Calculated properties

According to PET-OMat-S+D3(BJ) (machine-learned potential), ordered W0.5Mo0.5Se1.75S0.25 [P1] has a ΔEf of -0.66 eV per atom. At the optB88-vdW level, BiNaK2 [P6_3/mmc] (remark: doubtful: it includes the strain energy of another functional's geometry) shows a ΔEf of -0.48 eV per atom. At the DFT (PBEsol) level, Nb3C2 [P-3m1] shows a ΔEf of -0.58 eV per atom. According to DFT-LDA, Pt6V2B [Fm-3m] (remark: doubtful: it includes the strain energy of another functional's geometry) has a ΔEf of -0.24 eV per atom. At the r2SCAN+rVV10 level, BiAl5P4 [Cc] shows a ΔEf of -0.52 eV per atom. At the hybrid DFT (HSE06) level, Rh5Os4 [I4/mmm] shows a ΔEf of 0.02 eV per atom. At the DFT-LDA level, Sc3As2S [P-3m1] shows a ΔEf of -1.70 eV per atom. At the DFT (r2SCAN) level, Ta2La2SrN6 [I4/mmm] shows a ΔEf of -1.53 eV per atom.